Computed values

With GGA-PBE, we obtain for RbLaRu2O6 [P4/mmm, tetragonal] a unit-cell volume (Z = 1) of 125.6 Å³.

Calculations on Fe14AlGa [Cmmm, orthorhombic] with GGA-PBEsol yield a unit cell volume of 357.1 Å³ and a number of atoms in the cell of 32.

With r²SCAN+rVV10, we obtain for SiN2O7 [P-1, triclinic] a volume of the unit cell of 1029 Å³ and a number of atoms in the cell of 80.

With GGA-PBEsol, we obtain for CoPd2PtS6 [R-3] a conventional cell volume (hexagonal axes, 30 atoms) of 498.7 Å³.

Calculations on PdCd [Pnma, orthorhombic] with SG4 yield a volume of the unit cell of 133.4 Å³ and a number of atoms in the cell of 8.

With GGA-PBE, we obtain for CaFe2PAs [I4mm] a cell volume V of 155.4 Å³ and a number of formula units Z of 2.

With r²SCAN+rVV10, we obtain for CrGeTe3 [Cmc2_1, orthorhombic] a unit-cell volume of 547.6 Å³ and a number of atoms in the cell of 20.

With LDA, we obtain for Mg4NSbCl2 [I-4m2, tetragonal] a unit cell volume (Z = 2) of 306.7 Å³ and a volume per atom of 19.17 Å³.

With HSE, we obtain for Au2CdSiTe4 [I-42m, tetragonal] a volume of the unit cell of 492.4 Å³ and a number of formula units Z of 2.

Calculations on B35 FeGe with r²SCAN0 yield a unit cell volume (6 atoms) of 94.08 Å³.

Calculations on CoPt2 [Immm, orthorhombic] with GGA-PBEsol yield a volume of the unit cell of 82.46 Å³ and a number of formula units Z of 2.

Calculations on PbCdSn2S4 [C2/m, monoclinic] with GGA-PBEsol yield a unit cell volume (Z = 2) of 373.9 Å³.

With r²SCAN+rVV10, we obtain for VNbCB [R3m, rhombohedral] a cell volume V (hexagonal axes, 12 atoms) of 126.0 Å³.

With PBE+U, we obtain for cubic CsMnF3 (remark: not the ground state) a cell volume V of 85.08 Å³ and a number of formula units Z of 1.

With GGA-PBE, we obtain for In5P2As2Sb [I-4m2, tetragonal] a unit cell volume of 596.3 Å³, a number of atoms in the cell of 20 and a volume per atom of 29.82 Å³.

With r²SCAN+D4, we obtain for Zn3SeTe2 [Cc] a volume of the conventional unit cell (24 atoms) of 628.5 Å³ and a volume per atom of 26.19 Å³.

With r²SCAN, we obtain for YLuNi2In4 [Amm2] a volume of the conventional unit cell (16 atoms) of 323.4 Å³ and a volume per atom of 20.21 Å³.

With GGA-PBEsol, we obtain for MnCd3Te4 [P-43m, cubic] (remark: not the ground state) a volume of the unit cell of 263.9 Å³ and a number of atoms in the cell of 8.

With r²SCAN, we obtain for Cu2AgIn3 [Cmmm, orthorhombic] a unit cell volume (Z = 2) of 238.0 Å³.

With PET-OMat-S (machine-learned potential), we obtain for Zr6ZnSb2 [P-62m, hexagonal] a volume of the unit cell of 198.8 Å³ and a number of atoms in the cell of 9.

With r²SCAN, we obtain for LiPt2Zn [I4/mmm, tetragonal] a unit cell volume (16 atoms) of 213.6 Å³ and a volume per atom of 13.35 Å³.

With r²SCAN, we obtain for MgZrN2 [I4_1/amd, tetragonal] a volume of the conventional unit cell (16 atoms) of 183.0 Å³.

Calculations on Bi3IrS6 [P2_1/m, monoclinic] with r²SCAN+rVV10 yield a unit-cell volume (20 atoms) of 477.2 Å³.

Calculations on Cs2TlBiCl6 [Fm-3m] with revM06 yield a unit cell volume (40 atoms) of 1494 Å³.